Simulation summary

With r2SCAN+U, we obtain for monoclinic MoCrNa₂O₄ (P2/m, no. 10) a cell volume V of 87.68 Å³ and a number of formula units Z of 1. Calculations on orthorhombic CuYC₂ (Amm2, no. 38) with MACE-MPA-0 (machine-learned potential) yield a cell volume V (Z = 2) of 100.3 Å³. Calculations on monoclinic Nb₂Te₃Se₃ (Pm, no. 6) with r2SCAN+D3(BJ) yield a cell volume V of 194.7 Å³ and a number of formula units Z of 1. With HSE, we obtain for tetragonal CuIn₃Cl₄ (I4̄2m, no. 121) a cell volume V of 587.1 Å³, a number of formula units Z of 2 and a volume per atom of 36.69 Å³. With GGA-PBEsol, we obtain for cubic RhPtScMg (F4̄3m, no. 216) a cell volume V of 251.8 Å³ and a number of formula units Z of 4. Calculations on hexagonal ZnAl₅Ag₁₂ (P6̄2m, no. 189) with r²SCAN yield a cell volume V of 294.8 Å³, a number of formula units Z of 1 and a volume per atom of 16.38 Å³. Calculations on La2AuZn (P4/mmm) with GGA-PBE yield a cell volume V (4 atoms) of 107.5 Å³. With r²SCAN, we obtain for orthorhombic SnMg₂S₃ (Immm, no. 71) a cell volume V (12 atoms) of 243.1 Å³ and a volume per atom of 20.25 Å³. With GGA-PBEsol, we obtain for tetragonal PdAuCa₂ (P4/mmm, no. 123) a cell volume V of 87.40 Å³ and a number of atoms in the cell of 4. With rVV10, we obtain for rhombohedral C₃H₁₂GaN (R3m, no. 160) a cell volume V (hexagonal axes) of 467.9 Å³ and a number of atoms in the cell of 51. Calculations on orthorhombic Nb₅Ge (Cmmm, no. 65) with PET-MAD-S 1.6 (machine-learned potential) yield a cell volume V of 210.1 Å³ and a number of atoms in the cell of 12. Calculations on Mg2Cd2HgSeTe4 (Cm) with r²SCAN yield a cell volume V of 666.4 Å³ and a number of atoms in the cell of 20.